Lu₂Ba₃O₆ in I4/mmm was studied in HSE06 hybrid DFT, where its total magnetic moment per atom equals 0.0 μ_B/atom.
Within r2SCAN+rVV10, IrCsCl₆ in R3̄m is found to have a total magnetic moment per atom of 0.2 μ_B/atom.
ordered In₀.₅Al₀.₅As in R3m was studied in HSE06+D3, where its total magnetic moment per atom equals 0.0 μ_B/atom.
Within r2SCAN meta-GGA, Zr2V2Co15 in R-3m is found to have a total magnetic moment per atom of 1.1 μ_B/atom.
Al₄Pt₄Ba in P4/nmm was studied in r2SCAN meta-GGA, where its total magnetic moment per atom equals 0.0 μ_B/atom.
Within r2SCAN meta-GGA, MnCaOS in P6₃mc is found to have a total magnetic moment per atom of 0.0 μ_B/atom.
Within r2SCAN+rVV10, SnRa₃O in Pm3̄m is found to have a total magnetic moment per atom of 0.0 μ_B/atom.
Bi₃AsSe₃ in P2₁/m was studied in HSE06 hybrid DFT, where its total magnetic moment per atom equals 0.0 μ_B/atom.